DFT results

Formula, Symmetry, Theory, Remark, Result
N2O5S7, P1, r2SCAN+D4, -, net moment 0.00 μB/formula unit
Cu2Fe5Ni5, C2/m, r2SCAN, -, total magnetic moment 17.96 μB per formula unit
PoSb2Se2, R-3m, r2SCAN+D4, -, total magnetic moment 0.00 μB per formula unit
HfPTi2, Cmcm, r2SCAN, -, magnetic moment 0.00 μB/formula unit
FeTaF6, P42/mcm, r2SCAN, another spin order may be lower, total spin moment 3.00 μB/formula unit
europium diselenide, I4/mcm, LDA, in its own antiferromagnetic order, magnetic moment 0.00 μB/formula unit
InNi2O6Sb, R3, HSE03, -, magnetic moment per formula unit 0.00 μB
In5Al3Te12, P1, r2SCAN+rVV10, -, total spin moment 0.00 μB per formula unit